LaCN2F in Cmcm
functional: r²SCAN
unit cell volume (20 atoms): 264.7 Å³